DFT results

RbEu2Br5 (I4/mcm), at 300 K
functional: r2SCAN+rVV10
force from third-order IFCs as % of that from second-order IFCs at classical thermal displacements: 23
100 × τ_4ph⁻¹/τ_total⁻¹ for heat-carrying modes: 11
percentage contribution of tunneling to thermal conductivity: 21

Nd2H2I3Br (P3m1)
functional: r2SCAN+rVV10
remark: 4f levels left out
E_hull: 3 meV per atom
density: 5.71 g cm⁻³
formation enthalpy with spin-orbit coupling: -1.507 eV per atom

SrSi(AsO4)2 (C2/m)
functional: r2SCAN meta-GGA
2p orbital population per O atom (occupied states): 5.0
occupied O 2p band center relative to the valence band maximum: -2.69 eV

Ag2BeSnSe4 (I-4), Sn vacancy, in the growth that favours it most
functional: r2SCAN+rVV10 with HSE06 band edges
defect formation energy of the -4 charge state for E_F at the valence band edge: 7.78 eV

SrAg2In5 (Immm)
functional: BEEF-vdW
near-Fermi-level density of states (DOS, window half-width ≈ 0.2 eV): 0.330 states/eV per atom

Ra3Si6O9N4 (P3)
functional: r2SCAN meta-GGA
theoretical min. direct gap (incl. SOC): 4.95 eV

HgPt2S3 (P-3m1)
functional: r2SCAN+rVV10
incompressibility: 79 GPa

InCrSe3 (Pnma), at a temperature of 600 K
functional: r2SCAN+rVV10
heat-carrier mean free path (median): 29 nm
median v_g (heat carriers): 1.6 km s⁻¹
median phonon scattering time for heat-carrying modes: 18 ps

CrMn2Pt9 (P4/mmm)
functional: r2SCAN meta-GGA
elastic stiffness C11: 321 GPa
elastic stiffness C12: 191 GPa
elastic stiffness C13: 186 GPa
elastic stiffness C33: 323 GPa
elastic stiffness C44: 113 GPa
elastic stiffness C66: 112 GPa

Ba2Ca2Bi2O (I4/mmm)
functional: r2SCAN+rVV10
B/G: 1.53
longitudinal speed of sound: 3.62 km s⁻¹
transverse speed of sound: 2.14 km s⁻¹
average speed of sound: 2.37 km s⁻¹
Θ_D: 225 K
minimal lattice thermal conductivity (k_min): 0.45 W/m·K

C12H12CrO6 (R3c)
functional: r2SCAN+rVV10
E_hull: 336 meV per atom
atomisation energy per atom: 4.93 eV per atom
density: 1.71 g cm⁻³

trigonal Ge2Sb2Te5
functional: r2SCAN+SOC
remark: The undoped crystal's own electrons and holes change the coefficient by 10 μV/K or more up to 10¹⁹ per cm³ at 300 K, up to 10²⁰ at 600 K and up to 10²⁰ at 900 K, and the second set's often at heavier doping and lower temperature too. Those values, of which some even have their sign reversed, hang on the gap, and on giving electrons and holes the same relaxation time. r2SCAN usually makes a gap too narrow. HSE06 gives these bands a gap of 0.09 eV
intrinsic σ/τ at 300 K: 2.4 ×10¹⁸ per Ω m s
intrinsic σ/τ at 600 K: 8.9 ×10¹⁸ per Ω m s
intrinsic σ/τ at 900 K: 15 ×10¹⁸ per Ω m s